{"compound": "Ni₃InSnSe₂", "space_group": "R3̄m", "method": "PBEsol", "unit cell volume (hexagonal axes) [Å³]": 347.1, "number of atoms in the cell": 21}
{"compound": "BeCdSi₂P₄", "space_group": "I4̄", "method": "PBEsol", "unit cell volume (Z = 2) [Å³]": 299.0}
{"compound": "Ba2Se3", "space_group": "Cmc21", "method": "WC", "volume of the conventional unit cell [Å³]": 635.4, "number of atoms in the cell": 20}
{"compound": "Lu₅ScWO₁₂", "space_group": "P1", "method": "r2SCAN", "cell volume [Å³]": 238.5, "number of formula units Z": 1}
{"compound": "B1 yttrium monoselenide", "method": "PBEsol", "unit-cell volume [Å³]": 184.2, "number of formula units Z": 4}
{"compound": "LaMn2AlGaB", "space_group": "P4mm", "method": "r2SCAN", "remark": "doubtful", "unit cell volume [Å³]": 100.6, "number of atoms in the cell": 6, "volume per atom [Å³]": 16.76}
{"compound": "cubic CaZrF6", "space_group": "Fm-3m", "method": "PBE", "unit cell volume [Å³]": 637.4, "number of formula units Z": 4, "volume per atom [Å³]": 19.92}
{"compound": "Ca₂MgPAs", "space_group": "Cmc2₁", "method": "PET-OMAD-S (machine-learned potential)", "conventional cell volume (Z = 4) [Å³]": 478.2, "volume per atom [Å³]": 23.91}
{"compound": "cerium hexaboride (CeB₆)", "space_group": "Pm3̄m", "method": "PBE", "unit cell volume (7 atoms) [Å³]": 69.79}
{"compound": "CuAuTeSe3", "space_group": "P21/m", "method": "HSE06", "conventional cell volume [Å³]": 297.6, "number of atoms in the cell": 12}
{"compound": "Cu₂FeSiSe₄", "space_group": "Fmm2", "method": "SevenNet-0 (machine-learned potential)", "unit cell volume (32 atoms) [Å³]": 686.8}
{"compound": "carbon diselenide (CSe₂)", "space_group": "Pbcn", "method": "HSE06+D3", "cell volume [Å³]": 411.0, "number of formula units Z": 4}
{"compound": "PbZnS₂", "space_group": "P6̄m2", "method": "vdW-DF-cx", "unit-cell volume (Z = 2) [Å³]": 218.1}
{"compound": "PrNdSb", "space_group": "I4/mmm", "method": "r2SCAN", "unit-cell volume (Z = 4) [Å³]": 377.4}
{"compound": "NaBa₄B₃N₆", "space_group": "Im3̄m", "method": "LDA", "cell volume V [Å³]": 471.0, "number of formula units Z": 2, "volume per atom [Å³]": 16.82}
{"compound": "Al3GaN3P", "space_group": "P1", "method": "r2SCAN", "conventional cell volume (16 atoms) [Å³]": 202.4}
{"compound": "DyIr₂Si₂", "space_group": "I4/mmm", "method": "r2SCAN", "cell volume (Z = 2) [Å³]": 163.2}
{"compound": "Ag₃AuSn₂", "space_group": "P3̄m1", "method": "HISS", "unit cell volume (Z = 1) [Å³]": 120.7}
{"compound": "Rb₄Fe₃Cl₁₂", "space_group": "R3̄m", "method": "r2SCAN+U+rVV10", "unit-cell volume (hexagonal axes) [Å³]": 1432, "number of formula units Z": 3}
{"compound": "elemental lithium (Li)", "space_group": "Fm3̄m", "method": "WC", "unit cell volume [Å³]": 80.84, "number of atoms in the cell": 4}
{"compound": "hexagonal Ni2In", "space_group": "P63/mmc", "method": "LDA", "unit cell volume [Å³]": 78.82, "number of formula units Z": 2}
{"compound": "Pt2Ag3", "space_group": "I4/mmm", "method": "optB88-vdW", "cell volume [Å³]": 166.9, "number of formula units Z": 2}
{"compound": "Cu₂HgGeSe₃S", "space_group": "Cm", "method": "r2SCAN+rVV10", "unit cell volume (16 atoms) [Å³]": 352.2}
{"compound": "FeNiO₂", "space_group": "P4/mmm", "method": "MACE-MPA-0 (machine-learned potential)", "unit cell volume (4 atoms) [Å³]": 40.98}